AlGaInSb3 (Imm2, No. 44) was studied in r²SCAN+rVV10, where its pressure shift rate of the highest-frequency vibrational mode equals 6.4 cm-1/GPa, its Grüneisen parameter γi of the highest-wavenumber mode equals 1.04, its lowest Grüneisen parameter among modes from 50 cm-1 upward equals -1.1 and its K equals 53 GPa. W on Nb's site in Au3NbTe4 (P-43m) (in the growth that favours it most) was studied in r²SCAN+rVV10 with HSE06 band edges, where its formation energy at the VBM for charge state +1 equals 0.81 eV, its formation energy at the VBM for charge state 0 equals 1.77 eV and its formation energy at the VBM for charge state -1 equals 3.09 eV. Within r²SCAN+rVV10, C9H14CdKN3O10 (P-1, No. 2) is found to have an energy offset between the first and second valence bands of 0.06 eV. ZnAg5Sb (P4/mmm, No. 123) was studied in r²SCAN, where its N(EF) with SOC equals 0.36 per eV per atom. Sr3FeScO6 (R-3c) was studied in r²SCAN+U shifted to the HSE06 gap, where its n(0) equals 1.97, its clamped-ion dielectric permittivity ε(∞) equals 3.86, its refractive index at 589 nm equals 2.01, its birefringence in the long-wavelength limit equals 0.101, its optical anisotropy Δn (589 nm) equals 0.116 and its Abbe number equals 27. Within r²SCAN, NpK6O6 (R-3, No. 148) is found to have an electron eff. mass (ab plane) of 5.9 mₑ and a conduction-band effective mass along c of 12 mₑ. Within r²SCAN, AlNi3U2 (P6_3/mmc, No. 194) (uniaxial strain ∥ [11-20]: +2.4%, transverse dimensions constant) is found to have a magnetic moment of 0.57 Bohr magnetons per atom. Within r²SCAN, Ba3CaPd8 (R3m) is found to have a ħω_p (intraband, unscreened) of 2.25 eV, a minimum Drude plasma frequency over polarization directions of 2.17 eV, a lowest plasmon energy of 8.14 eV, a solar energy absorption of an opaque layer of 50 %, a VLT (10 nm film) of 23 % and a hyperbolic bandwidth of 0.00 eV.